First-principles data

formula	symmetry	case	theory	remark	result
ThB4	P4/mbm	-	r2SCAN	-	imaginary part of the interband dielectric function at 3 eV 9.6; imaginary part of the interband dielectric function at 5 eV 10
NiPSe	P3m1	on the lattice of NiPTe	PBEsol+DMFT	-	maximum long-time d-shell magnetic moment in the paramagnetic phase 0.013 Bohr magnetons; largest equal-time local magnetic moment of any d shell 1.042 Bohr magnetons; ratio of the quasiparticle effective mass to the band mass 1.085
TiGa₃ (112) [I4/mmm] on top of Pt₃Si (111̄) [C2/m]	-	-	r2SCAN+rVV10	-	interface separation energy 3.32 J m-2; smallest cross-interface atomic separation 2.46 Å; contact potential difference -1.21 eV
Ra3MnPaS6	R-3c	-	r2SCAN+rVV10	-	average volume of radium atoms by Bader partitioning 30.1 Å3; average volume of manganese atoms by Bader partitioning 11.5 Å3; average volume of protactinium atoms by Bader partitioning 22.1 Å3; average volume of sulfur atoms by Bader partitioning 30.0 Å3
tetragonal La₂PdAu₃In₄	P4̄m2, #115	-	r2SCAN	-	plasma frequency ωp 4.40 eV; root-mean-square Fermi velocity 5.58 ×10⁵ m/s; product of resistivity and mean free path 14.9 ×10⁻¹⁶ Ω m²; min. plasma freq. 3.82 eV; maximum plasma frequency 4.67 eV; ρλ product along the best axis 12.8 ×10⁻¹⁶ Ω m²
monoclinic Rb₂NaInI₄	P2/m, #10	-	r2SCAN+rVV10	-	conduction-band effective mass along b 0.38 m_e; electron effective mass in a direction tilted 4 degrees from the c axis 0.50 m_e; electron effective mass m* along a direction tilted 4° from the reciprocal axis a* 2.3 m_e
rhombohedral Sc₂ZrCu₉	R3̄m, #166	-	r2SCAN	-	volume-normalised absorption cross-section of a small spherical particle in water over 400–700 nm 22 μm²/μm³; volume-normalised absorption cross-section of a small spherical particle in water over 700–1350 nm 4.4 μm²/μm³
Hf4NbMoC6	C2/m	-	HISS	-	cell volume per atom 11.7 Å3/atom
orthorhombic CsRbMgI₄	Cmmm, #65	-	vdW-DF2	-	hole eff. mass (directional harmonic avg.) 1.217 m_e; ΔE vs. I4mm order -0.087 meV/atom
orthorhombic Y₄Cu₃Ga	Pmm2, #25	-	r2SCAN	-	cell volume per atom 22.2 Å3/atom
rhombohedral VPbO₂	R3̄m, #166	-1% uniaxial strain along [11-20]	r2SCAN	doubtful: the cells may be in different spin or electronic states, so their differences needn't come from the stated change	lowest zone-centre optic mode frequency (negative when imaginary) 32.76 cm-1
Sr6Co3FeO12	C2	-	r2SCAN+U	elastically unstable	elastic modulus c46 -31.6 GPa
orthorhombic Na₄AgF₅	Immm, #71	-	HSE06	-	theoretical band-gap energy 3.68 eV
tetragonal Al₂CS	I4̄2d, #122	-	r2SCAN	-	mean net atomic charge of Al from Bader analysis 2.33 e; mean net atomic charge of C from Bader analysis -2.97 e; mean net atomic charge of S from Bader analysis -1.70 e
orthorhombic calcium zirconium oxide	Cmcm, #63	-	r2SCAN	-	B/G ratio 2.07; longitudinal sound velocity 7.17 km/s; transverse wave speed cT 3.89 km/s; vm 4.34 km/s; θ_Debye 555 K; minimum lattice thermal conductivity 1.5 W/(m K)
YNiSb	F-43m	at 600 K	r2SCAN	-	median mean free path of heat-carrying phonons 11 nm; median group velocity vg of the heat carriers 2.6 km/s; median lifetime of the phonons responsible for heat conduction 4.0 ps
YLiSe2	P-3m1	-	r2SCAN	-	average electron effective mass 0.57 m_e
rhombohedral Y₃O₃Se	R3̄, #148	-	r2SCAN+SOC	-	spin splitting ΔEVB 0.00 meV; spin-splitting parameter α of the valence band 0.00 eV Å; magnitude of the conduction-band spin splitting 0.00 meV; spin-splitting strength α in the conduction band 0.00 eV Å
monoclinic scandium oxyfluoride	P2₁/m, #11	-	r2SCAN, from the elastic constants	-	longitudinal elastic wave velocity of the polycrystalline aggregate 7.62 km/s; polycrystalline shear wave velocity vs 4.09 km/s; elastic Debye temperature 595 K
triclinic CsBi₂Br₇(010)	P1̄, #2	Br termination above Br and Cs	r2SCAN+rVV10	-	surface energy 0.15 J m-2
HfZr3C2Sb2	P3m1	-	r2SCAN	-	main component Vzz of the EFG tensor at Hf 6.32 ×10²¹ V/m²; electric field gradient asymmetry η at the hafnium nucleus 0.00; magnitude of the Hf quadrupole coupling constant 515 MHz; highest ν_NQR(Hf) 110 MHz
tetragonal Cu₂MgO₄	I4₁/amd, #141	-	r2SCAN	-	ε∞ 5.73; ε0 − ε∞ 3.44; index of refraction (n) 2.39; linear birefringence 0.748; below-gap reflectance 0.169; electronic polarizability 11.5 Å³ per formula unit
rhombohedral Cd₃MgSTe₃	R3m, #160	-	PET-OMAD-S (machine-learned potential)	-	isotropic shear modulus μ (Hill approximation) 13.04 GPa; VRH-averaged elastic modulus E 35.41 GPa; c11 62.72 GPa; c12 31.92 GPa; c13 28.92 GPa; c33 69.08 GPa
ZnSe₂ (100) [Pa3̄] on BaSnO₃ (100) [Pm3̄m]	-	-	r2SCAN+rVV10 with HSE06 band edges	-	hole barrier from the film into the substrate 1.96 eV; electron barrier from the substrate into the film 1.02 eV